rhombohedral Bi, +1.6% equibiaxial strain in (112̄0)
functional: PBEsol
minimum optical phonon frequency ω_min at the Γ point (imaginary modes negative): 67.55 cm⁻¹

yttrium indium gallium nitride Y₂In₂GaN₅ [R3̄m]
functional: PBEsol
minimum optical phonon frequency ω_min at the Γ point (imaginary modes negative): 61.87 cm⁻¹

zinc cadmium indium sulfide Zn₃Cd₂In₂S₈ [F222], under biaxial strain of -3.6% in the (001) plane, other dimensions fixed
functional: PET-OMat-S+D3(BJ) (machine-learned potential)
minimum optical phonon frequency ω_min at the Γ point (imaginary modes negative): 32.26 cm⁻¹

pyrochlore In₂Ge₂O₇
functional: PBEsol
minimum optical phonon frequency ω_min at the Γ point (imaginary modes negative): 53.27 cm⁻¹

strontium silver sulfide SrAg₂S₂ [I4₁/amd]
functional: HSE06
minimum optical phonon frequency ω_min at the Γ point (imaginary modes negative): 20.44 cm⁻¹

MgHfSiO₅ [Cc]
functional: r2SCAN
minimum optical phonon frequency ω_min at the Γ point (imaginary modes negative): 91.80 cm⁻¹
relative permittivity εr (electronic contribution, averaged over directions): 3.180
polarization-averaged long-wavelength refractive index: 1.783

vanadium sulfide VS₂ [R3m], ε_[11̄00] = -1.2%, uniaxial
functional: rVV10
minimum optical phonon frequency ω_min at the Γ point (imaginary modes negative): 197.9 cm⁻¹

copper titanium selenide Cu₄TiSe₄ [I4̄2m]
functional: r2SCAN
minimum optical phonon frequency ω_min at the Γ point (imaginary modes negative): 68.32 cm⁻¹
phonon thermal conductivity perpendicular to the c-axis at 300 K: 3.442 W/(m K)

magnesium vanadium oxide Mg₃VO₄ [P2/c], -1.2% equibiaxial strain in (100)
functional: r2SCAN
minimum optical phonon frequency ω_min at the Γ point (imaginary modes negative): 206.3 cm⁻¹

RhPdZnAl intermetallic [P4mm], at a pressure of 3 GPa
functional: r2SCAN
minimum optical phonon frequency ω_min at the Γ point (imaginary modes negative): 128.9 cm⁻¹

Y₂Co₂In intermetallic [Immm]
functional: PET-OMat-S (machine-learned potential)
minimum optical phonon frequency ω_min at the Γ point (imaginary modes negative): 110.3 cm⁻¹

Pd2InSn [P4/mmm]
functional: PBEsol
minimum optical phonon frequency ω_min at the Γ point (imaginary modes negative): 81.50 cm⁻¹

chalcopyrite MgSiAs₂ [I4̄2d], +1.5% equibiaxial strain in (001)
functional: SevenNet-l3i5+D3(BJ) (machine-learned potential)
minimum optical phonon frequency ω_min at the Γ point (imaginary modes negative): 69.94 cm⁻¹

Ca₂Cu₂SiGe [P6̄m2]
functional: HISS
remark: doubtful: it relaxed to a cell whose proportions differ from the given one's by over 8%
minimum optical phonon frequency ω_min at the Γ point (imaginary modes negative): 78.91 cm⁻¹

silver zinc lead telluride Ag₂ZnPbTe₄ [I4̄2m]
functional: r2SCAN
minimum optical phonon frequency ω_min at the Γ point (imaginary modes negative): 32.20 cm⁻¹

SrCaPb2O6 [Pmc21]
functional: PBEsol
minimum optical phonon frequency ω_min at the Γ point (imaginary modes negative): 42.00 cm⁻¹

SnGeSi [P3m1]
functional: r2SCAN
minimum optical phonon frequency ω_min at the Γ point (imaginary modes negative): 48.00 cm⁻¹

TaNbN2 [P-6]
functional: PET-OMat-S (machine-learned potential)
minimum optical phonon frequency ω_min at the Γ point (imaginary modes negative): 164.7 cm⁻¹

Pb₂NH [P3̄m1]
functional: PET-MAD-S 1.6 (machine-learned potential)
minimum optical phonon frequency ω_min at the Γ point (imaginary modes negative): -249.1 cm⁻¹

HfZrTi₂Pd₄Cu₄In₄ [I4̄2m]
functional: PET-OMat-S (machine-learned potential)
minimum optical phonon frequency ω_min at the Γ point (imaginary modes negative): 22.24 cm⁻¹

KSrCO3F [P-6m2], -2% biaxial strain in the (0001) plane
functional: PBEsol
minimum optical phonon frequency ω_min at the Γ point (imaginary modes negative): 75.82 cm⁻¹

LaPdCuZn intermetallic [R3m], -2.4% equibiaxial strain in (112̄0)
functional: PET-OMat-S (machine-learned potential)
minimum optical phonon frequency ω_min at the Γ point (imaginary modes negative): 85.46 cm⁻¹

potassium bromide KBr₃ [P1̄]
functional: r2SCAN
minimum optical phonon frequency ω_min at the Γ point (imaginary modes negative): 26.03 cm⁻¹

Zn₂OCl₂ [P3̄m1]
functional: LDA
minimum optical phonon frequency ω_min at the Γ point (imaginary modes negative): -59.97 cm⁻¹

Ca₄Pt intermetallic [Pm3̄m]
functional: PET-OMat-S (machine-learned potential)
minimum optical phonon frequency ω_min at the Γ point (imaginary modes negative): 61.05 cm⁻¹

TiCu₃Al₂ intermetallic [P4/mmm]
functional: HSE06
minimum optical phonon frequency ω_min at the Γ point (imaginary modes negative): 115.9 cm⁻¹

rhombohedral WS₂, [112̄0], [11̄00] shear strain component = +1.2%
functional: HSE06+D3
minimum optical phonon frequency ω_min at the Γ point (imaginary modes negative): 308.7 cm⁻¹

HgIn4As4S [R3m]
functional: r2SCAN
minimum optical phonon frequency ω_min at the Γ point (imaginary modes negative): 20.52 cm⁻¹

NO₂ [Im3̄], at a pressure of 3 GPa
functional: rVV10
minimum optical phonon frequency ω_min at the Γ point (imaginary modes negative): 83.18 cm⁻¹

CdAlAsS [R3m], using the CdGaAsS cell parameters
functional: LDA
minimum optical phonon frequency ω_min at the Γ point (imaginary modes negative): 57.03 cm⁻¹

ScCu₄Cd intermetallic [F4̄3m], using the ScCu₄In cell parameters
functional: PBEsol
minimum optical phonon frequency ω_min at the Γ point (imaginary modes negative): 110.8 cm⁻¹

MnRh2TeO8 [P2/m]
functional: MACE-MPA-0 (machine-learned potential)
remark: doubtful
minimum optical phonon frequency ω_min at the Γ point (imaginary modes negative): 82.58 cm⁻¹